DFT results

AuYCl6 (space group C2, monoclinic) | r²SCAN | cell volume (16 atoms): 493.4 Å³ | volume per atom: 30.84 Å³
TaCuSe2 (space group P63mc) | r²SCAN | unit-cell volume: 149.3 Å³ | number of atoms in the cell: 8
La2SiP (space group Cmcm, orthorhombic) | LDA | cell volume: 411.8 Å³ | number of atoms in the cell: 16
SnCuLi2 (space group F-43m, cubic) | r²SCAN | unit-cell volume: 247.0 Å³ | number of atoms in the cell: 16
MgSc2Y (space group I4/mmm, tetragonal) | r²SCAN | unit cell volume: 422.6 Å³ | number of formula units Z: 4
spinel CrMn2O4 (space group Fd-3m, cubic) | r²SCAN+rVV10 | cell volume V (Z = 8): 608.2 Å³ | volume per atom: 10.86 Å³
Ga3ZnNi4 (space group R3, rhombohedral) | r²SCAN | cell volume V (hexagonal axes, 24 atoms): 292.1 Å³
TaBiO4 (space group C2, monoclinic) | PBEsol | cell volume (Z = 2): 183.9 Å³
PbGe2Te3 (space group Cm, monoclinic) | r²SCAN | unit-cell volume: 375.0 Å³ | number of atoms in the cell: 12
V5S8 (space group P3m1, trigonal) | r²SCAN | volume of the conventional unit cell (13 atoms): 225.9 Å³
PdCo4Si5 (space group P4/m, tetragonal) | SevenNet-l3i5 (machine-learned potential) | cell volume (Z = 1): 113.9 Å³
AlGa2In3N6 (space group P3m1, trigonal) | PET-MAD-S 1.6 (machine-learned potential) | unit-cell volume (24 atoms): 318.5 Å³
LuPtSi (space group P-6m2) | PBEsol | unit-cell volume: 53.28 Å³ | number of formula units Z: 1
Al3CuGd (space group I4mm, tetragonal) | SevenNet-l3i5 (machine-learned potential) | volume of the unit cell: 184.8 Å³ | number of formula units Z: 2
MoTiSe4 (space group Cmmm) | PBEsol | cell volume V: 255.3 Å³ | number of formula units Z: 2
SnTeSe (space group P-3m1, trigonal) | rev-vdW-DF2 | unit cell volume: 335.8 Å³ | number of atoms in the cell: 12
In4Ta3Zr3 (space group Amm2, orthorhombic) | PET-OMat-S (machine-learned potential) | unit cell volume (20 atoms): 426.9 Å³
Co6HfGe6 (space group P6/mmm, hexagonal) | PET-OMat-S (machine-learned potential) | unit cell volume: 171.4 Å³ | number of atoms in the cell: 13
Cu2CaBaSi2 (space group P-3m1, trigonal) | MACE-MPA-0 (machine-learned potential) | unit cell volume: 136.3 Å³ | number of formula units Z: 1
Mo4O11 (space group Pc, monoclinic) | r²SCAN+U | cell volume V: 1847 Å³ | number of formula units Z: 8
Ga5Cu2Ag (space group Cm, monoclinic) | r²SCAN | volume of the conventional unit cell: 250.6 Å³ | number of formula units Z: 2
AcHFI (space group R3m, rhombohedral) | rVV10 | cell volume (hexagonal axes): 284.1 Å³ | number of atoms in the cell: 12 | volume per atom: 23.67 Å³
Al4RhTi (space group Cmmm, orthorhombic) | SevenNet-l3i5 (machine-learned potential) | cell volume (Z = 2): 218.8 Å³
Dy(HCO2)3 (space group R3m) | r²SCAN | cell volume (hexagonal axes, Z = 3): 365.8 Å³